Compound & Space group & Theory & Result \\
\hline
CrCo3S6 & R-3 & PBEsol+DMFT & electronic specific heat coefficient C$_{el}$/T 27.00 mJ/(mol K²) \\
Ba$_{7}$Sn(BO$_{3}$)$_{6}$ & R$\bar{3}$, rhombohedral & r²SCAN & isochoric heat capacity C$_{V}$ at T = 50 K 144 J/(mol K); isochoric heat capacity C$_{V}$ at T = 100 K 301 J/(mol K); isochoric heat capacity C$_{V}$ at T = 200 K 464 J/(mol K); isochoric heat capacity C$_{V}$ at T = 298 K 557 J/(mol K); isochoric heat capacity C$_{V}$ at T = 600 K 698 J/(mol K); isochoric heat capacity C$_{V}$ at T = 1000 K 755 J/(mol K) \\